First-principles data

Formula; Symmetry; System; Theory; Remark; Result
In₂Ag₅; C2/c, no. 15; -; r2SCAN; -; "states at the Fermi level per eV per atom of its element (Ag 4d) 0.048; states at the Fermi level per eV per atom of its element (In 5s) 0.13; states at the Fermi level per eV per atom of its element (In 5p) 0.44"
K2Tl2MnO6; C2/m; -; r2SCAN; -; sizes of spin moments (with spin-orbit coupling, Mn) 2.57 μB
VCa₃N₃; Cmcm, no. 63; point defect Si_N, at (x, y, z) = (0.19, 0.62, 0.25), Wyckoff 8g; r2SCAN with HSE06 band edges; -; "zero phonon line (hole capture at charge -1) 1.04 eV; relaxation energy (hole capture at charge -1) 0.27 eV; mean phonon energy (hole capture at charge -1) 60 meV; lower bound on the Huang Rhys factor (hole capture at charge -1) 4.5; classical barrier to nonradiative capture (hole capture at charge -1) 0.54 eV; emission peak if radiative (hole capture at charge -1) 0.77 eV"
Ti₂Se(100) covered by ThNi₂(0001); -; -; r2SCAN+rVV10; -; "work of separation 3.93 J/m²; shortest distance across 2.29 Å; contact potential 0.93 eV"
Al₂Au₂MgCa; P3̄m1, no. 164; -; r2SCAN; -; "plasma frequency 5.99 eV; rms Fermi velocity 9.28 ×10⁵ m/s; resistivity times mean free path 13.2 ×10⁻¹⁶ Ω m²; lowest plasma frequency 3.44 eV; highest plasma frequency 6.92 eV; resistivity times mean free path along best axis 10.3 ×10⁻¹⁶ Ω m²"
gallium nitride–a-B₀.₅Ba₀.₅O₀.₉₁N₀.₂₃ interface; -; -; r2SCAN with hybrid band edges; "a learned potential made the glass; this method failed a lab check: barrier for electrons"; electron barrier 2.108 eV
RuAsO₄; I4₁md, no. 109; -; PBEsol+U; -; "largest shear thickness coupling k2 0.1 %; largest clamped film e31f 0.16 C/m²; largest harvesting figure 0.13 GPa"
PtSrBaSi; R3m, no. 160; -; r2SCAN+rVV10; -; "shear modulus 8.1 GPa; Young's modulus 21.6 GPa; Poisson ratio 0.34; density 5.46 g/cm³; hydrostatic bulk modulus 21.0 GPa; universal anisotropy index 8.8"
Sc3Zr3MnBi2; P-62m; -; r2SCAN; -; states at the Fermi level 0.94 per eV per atom
CdAgSrF₆; C2, no. 5; -; r2SCAN; -; "energy above hull 98 meV/atom; cohesive energy 3.82 eV/atom; density 4.68 g/cm³"
IrVTa₂; Fm3̄m, no. 225; -; r2SCAN; -; calculated band gap with spin-orbit coupling 0.00 eV
V₂NbC₂; R3̄m, no. 166; -; PBEsol; -; volume 11 Å³ per atom
PmCsGeBr₆; P312, no. 149; -; r2SCAN+rVV10 shifted to the HSE06 gap; -; "refractive index at long wavelengths 1.89; electronic permittivity 3.55; refractive index at 589 nm 1.95; birefringence at long wavelengths 0.033; birefringence at 589 nm 0.048; Abbe number 17"
ordered Au₃In₀.₅Al₀.₅; C2/m, no. 12; -; r2SCAN; -; "reflectance (450 nm) 57 %; reflectance (550 nm) 70 %; reflectance (633 nm) 75 %; reflectance (650 nm) 76 %"
CoAgAsO₄; I4̄, no. 82; -; r2SCAN+U; -; bulk modulus 66 GPa
MoCoSeO₆; P2₁2₁2, no. 18; -; r2SCAN+U+rVV10; -; "calculated layer band gap 3.13 eV; calculated layer least direct gap 3.43 eV"
defect chalcopyrite Al₂ZnSe₄; -; electrons as charge carriers; HSE06+SOC; -; "Seebeck coefficient at 300 K (doping 1e+18 per cm³) -298 μV/K; Seebeck coefficient at 300 K (doping 1e+19 per cm³) -125 μV/K; Seebeck coefficient at 300 K (doping 1e+20 per cm³) -36 μV/K"
Sn₃Ca₃Sr₄N₂; Cmmm, no. 65; -; r2SCAN; -; "colour CIELAB (L*) 69; colour CIELAB (a*) -1; colour CIELAB (b*) 0.00; colour CIELAB (C*) 1"
ZnCe₂BaS₅; I4/mcm, no. 140; point defect Se_S (4-fold site), sublattice concentration 1/20; PBEsol; -; "net spin moment of the cell 8 μB; largest spin moment on one atom 0.900 μB"
PuLi₂Cs₂Te₄; C2/m, no. 12; -; r2SCAN+rVV10; -; "electrons per atom (filled shells, Cs 5p) 6.0; band centre from the valence band top (filled shells, Cs 5p) -8.25 eV; electrons per atom (filled shells, Pu 6d) 2.4; electrons per atom (filled shells, Pu 5f) 5.2; band centre from the valence band top (filled shells, Pu 5f) -1.21 eV; electrons per atom (filled shells, Te 5s) 1.7"
PrSb₃S₆; P2₁/m, no. 11; -; r2SCAN+rVV10; -; volume 25 Å³ per atom
RuLiF₆; R3̄, no. 148; -; r2SCAN shifted to the HSE06 gap; -; "refractive index at long wavelengths 1.70; electronic permittivity 2.90; refractive index at 589 nm 1.74; birefringence at long wavelengths 0.007; birefringence at 589 nm 0.009; Abbe number 24"
InAuLi₂; F4̄3m, no. 216; -; HSE06+SOC; -; "undoped carriers of each sign (300 K) 1.1e+22 per cm³; undoped carriers of each sign (600 K) 1.1e+22 per cm³; undoped carriers of each sign (900 K) 1.1e+22 per cm³"
Zr2SSe2Te; P3m1; on the lattice of Sn2SSe2Te; r2SCAN+D3(BJ); -; lowest optical phonon at the zone centre (negative if imaginary) 21.62 cm⁻¹
Ga₂AgAu₄La; R3̄m, no. 166; -; PBEsol; -; bulk modulus 105 GPa
Sn2Si4GeC; Pm; at 6 GPa; WC; -; calculated band gap 0.0 eV
CoP₂O₆; C2/c, no. 15; temp. 600 K; r2SCAN+U; -; lattice thermal conductivity within one 100 nm grain (a) 1.1 W/(m K)
Zn₂Au₃Ca₃; Cmcm, no. 63; -; r2SCAN; -; "states at the Fermi level per eV per atom of its element (Ca 3d) 0.39; states at the Fermi level per eV per atom of its element (Au 5d) 0.043; states at the Fermi level per eV per atom of its element (Zn 3d) 0.005"
ordered Zn₀.₅Cd₀.₅Te; P4̄m2, no. 115; +3% [110] uniaxial strain, lateral dimensions fixed; r2SCAN-L; -; mean electron mass 0.09 electron masses
C₁₃H₁₄Cl₂F₆N₃P; P1̄, no. 2; -; r2SCAN+rVV10; -; calculated least direct gap 3.43 eV
Al₂CuNaTe₄; C2/m, no. 12; -; r2SCAN+rVV10; -; net moment 0.0 μB per atom
InMg₃Ba₂; R3̄m, no. 166; -; r2SCAN; -; resistivity times mean free path along worst axis 21.5 ×10⁻¹⁶ Ω m²